crystal, symmetry, theory, result
triclinic MnCa4N4, P-1, r²SCAN, minimum manganese–nitrogen bond distance d_min 1.87 Å; minimum calcium–nitrogen bond distance d_min 2.35 Å
monoclinic V2Sn2TiS6, C2/m, r²SCAN, minimum vanadium–sulfur bond distance d_min 2.40 Å; minimum titanium–sulfur bond distance d_min 2.41 Å; minimum tin–sulfur bond distance d_min 2.67 Å
tetragonal MoBa2O5, I4mm, r²SCAN, minimum molybdenum–oxygen bond distance d_min 1.75 Å; minimum barium–oxygen bond distance d_min 2.66 Å
orthorhombic In2NiMg2, Ibam, r²SCAN, minimum nickel–indium bond distance d_min 2.63 Å; minimum magnesium–nickel bond distance d_min 2.65 Å
orthorhombic Pd3Ca3Ge2, Pnma, r²SCAN, minimum palladium–germanium bond distance d_min 2.47 Å; minimum calcium–palladium bond distance d_min 2.94 Å
cubic MoFr2I6, Fm-3m, r²SCAN+U+rVV10, minimum molybdenum–iodine bond distance d_min 2.83 Å; minimum francium–iodine bond distance d_min 4.07 Å
trigonal ThInCsCl6, P-31c, r²SCAN+rVV10, minimum thorium–chlorine bond distance d_min 2.69 Å; minimum indium–chlorine bond distance d_min 3.16 Å; minimum cesium–chlorine bond distance d_min 3.42 Å
rhombohedral In4Pt2PdBa, R-3m, r²SCAN, minimum platinum–indium bond distance d_min 2.79 Å; minimum palladium–indium bond distance d_min 2.83 Å; minimum barium–indium bond distance d_min 3.52 Å
tetragonal AcPbO, P4/nmm, r²SCAN+rVV10, minimum actinium–oxygen bond distance d_min 2.46 Å; shortest Pb–Pb bond length 3.26 Å
tetragonal PuLaLi2F8, I-4, r²SCAN, minimum lithium–fluorine bond distance d_min 1.90 Å; minimum plutonium–fluorine bond distance d_min 2.36 Å; minimum lanthanum–fluorine bond distance d_min 2.40 Å
CdBi2, Pnnm, r²SCAN+rVV10, minimum cadmium–bismuth bond distance d_min 2.96 Å
CsPb(BF4)Cl2, P-4m2, r²SCAN, minimum boron–fluorine bond distance d_min 1.40 Å; minimum lead–fluorine bond distance d_min 2.78 Å; minimum lead–chlorine bond distance d_min 2.86 Å; minimum cesium–fluorine bond distance d_min 3.26 Å